Simulation summary

Calculations on YMgAuO3 (Cm) with DFT (r2SCAN) yield a computed direct gap Eg^dir of 2.70 eV.
Calculations on VCuZnAl (P4mm) with DFT (r2SCAN) yield an electric field gradient (EFG) Vzz at aluminum nuclei of -1.01 ×10²¹ V/m², a ηQ(Al) of 0.00, an absolute value of the nuclear quadrupole coupling constant of aluminum of 3.57 MHz and a highest zero-field quadrupole resonance frequency of the Al nuclei of 1.07 MHz.
With r2SCAN with HSE06 band edges, we obtain for H at an interstitial site (Hᵢ) in Ruddlesden–Popper Sr₃Ti₂O₇ (in the growth that favours it most) a defect formation energy ΔHD,q (q = +1, EF = EV) of -1.54 eV and a defect formation energy ΔHD,q (q = -1, EF = EV) of 5.01 eV.
With DFT (r2SCAN), we obtain for ZnP₃O₉ (Cc) a formation energy per atom of -2.01 eV per atom.
Calculations on the O self-interstitial (Oᵢ) in YScO₃ (Ibca) with hybrid DFT (HSE06) (remark: further charges may be stable) yield an ε(0/-2) − Ev of 2.24 eV and an Ec − ε(0/-2) of 3.39 eV.
With r2SCAN+rVV10, we obtain for the (010) surface of Ba3NbP3O (Pnma) (ending in Ba over P) a Δz of surface Ba (positive away from the slab center) of -0.06 Å.
With DFT-PBEsol, we obtain for KNaMg₂Ge₄O₁₀F₂ (C2/m) (remark: without LO-TO splitting) a highest optical phonon frequency at Γ of 876 cm^-1.
With DFT-PBEsol, we obtain for ordered TaAs₀.₄P₀.₆ (P6̄m2) a lowest ω_opt(Γ) (< 0 if imaginary) of 79.76 cm^-1.